Computed values

Task: estimate the r2SCANh result for Rb4Hf4Ge3O16 in R3m.
Answer: formation energy -2.73 eV per atom

Task: estimate the DFT (r2SCAN) result for Zr₂NiIr in P2₁/m.
Answer: formation energy -0.74 eV per atom

Task: estimate the vdW-DF3-opt2 result for Eu₂ZnGe₂OS₆ in P-42₁m.
Answer: formation energy -1.31 eV per atom

Q: What does DFT (r2SCAN) give for Sr₃Co₂Ni₄P₆ in Immm?
A: The formation energy is -0.85 eV per atom.

Q: What does DFT (r2SCAN) give for ScTa2(P2O7)3 in P21/c?
A: The formation energy is -2.66 eV per atom.

Q: What does DFT (r2SCAN) give for CuInSn in F-43m?
A: The formation energy is -0.01 eV per atom.

Task: estimate the r2SCAN+U result for KMn2O(HPO4)(PO4) in P21/m.
Answer: formation energy -2.28 eV per atom

Task: estimate the r2SCAN+rVV10 result for Sc₂S₃ in P-3m1.
Answer: formation energy -2.13 eV per atom
Experimentally, Sc2S3 (Fddd) has a formation enthalpy of -1171.5 kJ/mol (298 K).

Q: What does DFT-PBEsol give for Ir3Si in I4/mcm?
A: The formation energy is -0.41 eV per atom.
In the lab, it shows a formation enthalpy of -36.7 kcal/mol (298 K).

Task: estimate the hybrid DFT (HSE06) result for VAg₄ in C2/m.
Answer: formation energy 0.07 eV per atom

Q: What does r2SCAN+rVV10 give for BaGa2B2O7 in Cmcm?
A: The formation energy is -2.61 eV per atom.

Task: estimate the r2SCAN+SOC result for V2In2N in R-3m.
Answer: formation energy -0.53 eV per atom

Q: What does DFT (r2SCAN) give for Sc₃Fe₄Ge₄ in Immm?
A: The formation energy is -0.49 eV per atom.

Task: estimate the r2SCAN+rVV10 result for Pa₂CF in R-3m.
Answer: formation energy -1.44 eV per atom

Q: What does hybrid DFT (HSE06) give for CaV₂O₆ in I4/mmm?
A: The formation energy is -2.54 eV per atom.
Measurements on CaV2O6 (C2/m) find a formation enthalpy of -2335.5 kJ/mol, or -2.6895 eV/atom (298 K).

Q: What does r2SCAN+rVV10 give for C₁₄H₁₀CdN₆O₆ in C2/c?
A: The formation energy is -0.13 eV per atom.

Q: What does r2SCAN+U give for Ba3CoO4 in C2/c?
A: The formation energy is -2.47 eV per atom.

Q: What does DFT (r2SCAN) give for BaSc2Pt2 in I4/mmm?
A: The formation energy is -1.01 eV per atom.

Task: estimate the DFT (r2SCAN) result for CaCu₂GeSi in I4mm.
Answer: formation energy -0.42 eV per atom

Task: estimate the DFT (r2SCAN) result for Ba6Ru2ON6 in R-3.
Answer: formation energy -0.94 eV per atom

Q: What does DFT (r2SCAN) give for WNi6In in P-3m1?
A: The formation energy is -0.03 eV per atom.

Task: estimate the DFT (r2SCAN) result for Sc₅Mg₂Ni₂Rh in P4/mbm.
Answer: formation energy -0.42 eV per atom

Task: estimate the DFT-PBEsol result for Mg₂SnHg₂Se₅ in R3m.
Answer: formation energy -0.62 eV per atom

Q: What does hybrid DFT (HSE06) give for Cd4HgZnS6 in P3m1?
A: The formation energy is -0.71 eV per atom.

Q: What does DFT (r2SCAN) give for Y3Ir2PdIn2Sn in Amm2?
A: The formation energy is -0.87 eV per atom.

Q: What does DFT (r2SCAN) give for Sr₂Co₂As₂N in C2/m?
A: The formation energy is -0.76 eV per atom.

Q: What does DFT (r2SCAN) give for GdBiO₃ in Cc?
A: The formation energy is -2.42 eV per atom.

Q: What does PBE+D3 give for half-Heusler LiCdP?
A: The formation energy is -0.49 eV per atom.

Task: estimate the r2SCAN+rVV10 result for CaMgAuAl in C2/m (remark: doubtful: it includes the strain energy of another functional's geometry).
Answer: formation energy -0.56 eV per atom

Task: estimate the DFT (r2SCAN) result for KSmP₂S₇ in P2₁/c.
Answer: formation energy -1.07 eV per atom

Q: What does DFT (r2SCAN) give for Ba₂SrCaZr₂Nb₂O₁₂ in R-3?
A: The formation energy is -3.23 eV per atom.

Q: What does r2SCAN+rVV10 give for Tl₂AlCr₂Te₆ in C2/m?
A: The formation energy is -0.41 eV per atom.